{"formula": "Al3PtRh2Zr3", "sg": "P-62m, #189", "xc": "r2SCAN", "formation energy [eV per atom]": -1.0}
{"formula": "Ag2EuSe4Sn", "sg": "I222, #23", "xc": "r2SCAN+rVV10", "formation energy [eV per atom]": -0.8}
{"formula": "Br8Li3Os", "sg": "C222, #21", "xc": "r2SCAN+rVV10", "formation energy [eV per atom]": -0.9}
{"formula": "NaP2RbZn2", "sg": "P-3m1, #164", "xc": "vdW-DF", "remark": "doubtful: it includes the strain energy of another functional's geometry", "formation energy [eV per atom]": -0.5}
{"formula": "Ba4PSi", "sg": "P4/mmm, #123", "xc": "MACE-MPA-0 (machine-learned potential)", "formation energy [eV per atom]": -0.6}
{"formula": "Ce2PaS6Tl2", "sg": "C2/m, #12", "xc": "r2SCAN+rVV10", "formation energy [eV per atom]": -1.7}
{"formula": "BaGa6Zn2", "sg": "P4/mmm, #123", "xc": "r2SCAN", "formation energy [eV per atom]": -0.2}
{"formula": "Co5RhS8", "sg": "F-43m, #216", "xc": "r2SCAN", "formation energy [eV per atom]": -0.5}
{"formula": "Al14Co3Y2", "sg": "P63/mmc, #194", "xc": "r2SCAN", "formation energy [eV per atom]": -0.4}
{"formula": "BaGeSe2", "sg": "C2/c, #15", "xc": "r2SCAN+rVV10", "formation energy [eV per atom]": -1.2}
{"formula": "Bi2CdO6", "sg": "Pnnm, #58", "xc": "r2SCAN", "formation energy [eV per atom]": -1.0}
{"formula": "PbO-type FeTe", "xc": "r2SCAN", "formation energy [eV per atom]": -0.1}
{"formula": "SmGaSb2", "sg": "C2221", "xc": "r2SCAN+rVV10", "formation energy [eV per atom]": -0.8}
{"formula": "F5Na2Ti", "sg": "P21/c, #14", "xc": "r2SCAN+U", "formation energy [eV per atom]": -3.4}
{"formula": "Tl2Sc2PaSe6", "sg": "C2/m", "xc": "r2SCAN+rVV10", "formation energy [eV per atom]": -1.5}
{"formula": "LiSrTlCl6", "sg": "P312", "xc": "PBEsol", "formation energy [eV per atom]": -1.5}
{"formula": "Li2SiTe3", "sg": "Cc, #9", "xc": "PBEsol", "formation energy [eV per atom]": -0.5}
{"formula": "NbPdTe4", "sg": "Cm, #8", "xc": "r2SCAN+rVV10", "formation energy [eV per atom]": -0.4}
{"formula": "Ti4NbN4", "sg": "I4/m", "xc": "PET-OMat-S (machine-learned potential)", "formation energy [eV per atom]": -1.6}
{"formula": "AlGaZr8", "sg": "P4/m, #83", "xc": "TM", "formation energy [eV per atom]": -0.2}
{"formula": "Ba4Sb2O9", "sg": "P63/m", "xc": "r2SCAN", "formation energy [eV per atom]": -2.5}
{"formula": "NV8", "sg": "P42/mnm, #136", "xc": "r2SCAN", "formation energy [eV per atom]": -0.4}
{"formula": "ThCr2Si2-type As2BaRh2", "xc": "r2SCAN", "formation energy [eV per atom]": -0.9}
{"formula": "Ce6PS2Se3", "sg": "C2/m, #12", "xc": "r2SCAN", "formation energy [eV per atom]": -2.2}
{"formula": "NbSi3Ti2", "sg": "P-6m2, #187", "xc": "PBEsol", "formation energy [eV per atom]": -0.5}
{"formula": "As2CuLi2", "sg": "C2/m, #12", "xc": "r2SCAN", "formation energy [eV per atom]": -0.5}
{"formula": "Nb2O9Pb3Ti", "sg": "P-3m1, #164", "xc": "r2SCAN", "formation energy [eV per atom]": -2.3}
{"formula": "CuNi12Sb3", "sg": "P4/mmm, #123", "xc": "r2SCAN", "formation energy [eV per atom]": -0.1}
{"formula": "β-Ti3Au", "sg": "Pm-3n", "xc": "PBE", "formation energy [eV per atom]": -0.4}
{"formula": "CdZnSe (62.9% Cd)", "sg": "F-43m, #216", "case": "randomly mixed alloy", "xc": "r2SCAN+rVV10", "formation energy [eV per atom]": -0.8}
{"formula": "Cu2Mo", "sg": "I4/mmm, #139", "xc": "RPA@r2SCAN", "formation energy [eV per atom]": 0.2}
{"formula": "TiPtZnAl", "sg": "F-43m", "xc": "r2SCAN", "formation energy [eV per atom]": -0.7}